First-principles data

[r²SCAN+SOC] Ta2ZrC2Si (I4mm, tetragonal): volume of the conventional unit cell = 172.0 Å³, number of formula units Z = 2, volume per atom = 14.34 Å³
[r²SCAN] MgGa2S4 (I-4): volume of the conventional unit cell (Z = 2) = 311.4 Å³
[MACE-MPA-0 (machine-learned potential)] Ba2Ca2SbBiS (I4mm, tetragonal): volume of the conventional unit cell (Z = 2) = 512.5 Å³, volume per atom = 36.60 Å³
[r²SCAN] SrTaNO2 (I4cm, tetragonal): volume of the conventional unit cell = 263.5 Å³, number of formula units Z = 4
[r²SCAN] Sr2CoWO6 (I4/m) (remark: not the ground state): volume of the conventional unit cell = 247.0 Å³, number of formula units Z = 2
[PBE] Cs6RbPdTe2 (C2, monoclinic): volume of the conventional unit cell (Z = 4) = 2446 Å³
[r²SCAN+U+rVV10] SnVF4 (P21/c): volume of the conventional unit cell (Z = 12) = 1024 Å³
[r²SCAN+U] CsVO3 (Pbcm, orthorhombic): volume of the conventional unit cell = 388.4 Å³, number of formula units Z = 4, volume per atom = 19.42 Å³
[PBEsol] Ti5GeSb2 (I4/mcm): volume of the conventional unit cell = 546.8 Å³, number of formula units Z = 4
[PET-OMat-S (machine-learned potential)] CdZnSnO4 (Imma, orthorhombic): volume of the conventional unit cell (28 atoms) = 374.8 Å³
[MACE-MPA-0 (machine-learned potential)] CaRhSi (P4/nmm, tetragonal): volume of the conventional unit cell (Z = 2) = 119.6 Å³
[HSE06] BeSe2 (Pa-3, cubic): volume of the conventional unit cell = 204.7 Å³, number of formula units Z = 4